Formula; Symmetry; Theory; Remark; Result
potassium nickel selenide K2NiSe2; Immm; r2SCAN+rVV10; -; net magnetic moment 0.00 μB/formula unit
V72SnGe23N24; Fmm2; r2SCAN meta-GGA; the magnetic order is undecided; net magnetic moment 0.88 μB per formula unit
CsRb3 intermetallic; P63/mmc; r2SCAN meta-GGA; the magnetic order is undecided; magnetic moment 0.51 μB per formula unit
indium nitride In3N; R-3c; r2SCAN meta-GGA; -; net moment 0.00 μB/formula unit
potassium iron fluoride K3FeF5; C2/c; r2SCAN+U; the magnetic order is undecided; total magnetic moment 4.00 μB per formula unit
magnesium vanadium oxide MgVO3; Cmcm; r2SCAN meta-GGA; other calculations of this phase find no net moment; net moment 1.0 μB/formula unit
potassium tin tungsten oxide K2Sn2W3O12; I213; r2SCAN meta-GGA; -; total magnetic moment 0.00 μB/formula unit
vanadium tungsten sulfide VW2S4; C2/m; DFT (PBEsol); -; total magnetic moment per formula unit 0.28 μB
U2Cu4Sb5; I4/mmm; r2SCAN+SOC; another spin order may be lower; net magnetic moment per f.u. 4.41 Bohr magnetons
Co19O20; P1; r2SCAN+U; -; total magnetic moment 9.00 μB/formula unit
lanthanum nickel gold antimonide LaNi2Au3Sb4; Amm2; r2SCAN+rVV10; -; total spin moment 0.00 μB/formula unit
LaAl3Sn2O8; Pn-3m; r2SCAN meta-GGA; -; net magnetic moment 0.00 μB per formula unit